{"compound": "Rb3HfF7", "space_group": "Cm", "method": "r2SCAN meta-GGA", "nearest neighbours (Hf–F) [Å]": 2.06, "nearest neighbours (Rb–F) [Å]": 2.72}
{"compound": "Rb4TlBr6", "space_group": "P4/mnc", "method": "r2SCAN+rVV10", "volume [Å³/atom]": 34.4}
{"compound": "RhPdPt2", "space_group": "P4/mmm", "method": "r2SCAN meta-GGA", "permittivity at 633 nm (ε1)": -23, "permittivity at 633 nm (ε2)": 25}
{"compound": "BaCdO2", "space_group": "Pnma", "method": "r2SCAN meta-GGA", "calculated band gap [eV]": 1.47}
{"compound": "P212121 GeF2(011) on Fm-3m NaI(100)", "method": "r2SCAN+rVV10 with HSE06 band edges", "valence offset (film less substrate) [eV]": -1.20, "conduction offset (film less substrate) [eV]": -0.523}
{"compound": "Hf2CrMn2Fe", "space_group": "C2/m", "method": "r2SCAN meta-GGA", "remark": "doubtful", "volume [Å³/atom]": 15.2}
{"compound": "RbHS", "space_group": "Cmcm", "system": "neutral Rb vacancy, 24 atoms per supercell, pure elements as reference", "method": "optB88-vdW", "remark": "doubtful: it includes the strain energy of another functional's geometry", "formation energy [eV]": 4.05}
{"compound": "Ca5Y", "space_group": "P4/mmm", "method": "r2SCAN meta-GGA", "mean Bader basin volume (Ca) [Å³]": 35.3, "mean Bader basin volume (Y) [Å³]": 70.2}